Calculated properties

Within r²SCAN, Al2Cu3La in Cmcm, #63 is found to have an energy above hull (E_hull) of 19 meV atom⁻¹, a cohesive energy per atom of 4.18 eV/atom, an electronic DOS g(E_F) of 0.43 per eV per atom, a γ_band of 6.12 mJ/(mol K²) and a calculated density of 6.10 g/cm3.

Within r²SCAN, SnHf3N2 in P6_3/mmc, #194 is found to have an energy above hull (E_hull) of 52 meV atom⁻¹, a cohesive energy per atom of 6.68 eV/atom, an electronic DOS g(E_F) of 0.24 per eV per atom, a γ_band of 3.42 mJ/(mol K²), a calculated density of 12.71 g/cm3 and a formation energy E_f calculated with spin–orbit coupling (SOC) of -1.354 eV/atom.

Within r²SCAN, In8RhCe2 in P4/mmm, #123 is found to have a heat capacity at constant volume (50 K) of 139 J/(mol K), a heat capacity at constant volume (100 K) of 224 J/(mol K), a heat capacity at constant volume (200 K) of 260 J/(mol K), a heat capacity at constant volume (298 K) of 267 J/(mol K), a heat capacity at constant volume (600 K) of 273 J/(mol K) and a heat capacity at constant volume (1000 K) of 274 J/(mol K).

RbCrUO6(OH)·H2O in P2_1/c, #14 was studied in r²SCAN, where its heat capacity at constant volume (50 K) equals 67 J/(mol K), its heat capacity at constant volume (100 K) equals 127 J/(mol K), its heat capacity at constant volume (200 K) equals 196 J/(mol K), its heat capacity at constant volume (298 K) equals 237 J/(mol K), its heat capacity at constant volume (600 K) equals 290 J/(mol K) and its heat capacity at constant volume (1000 K) equals 314 J/(mol K).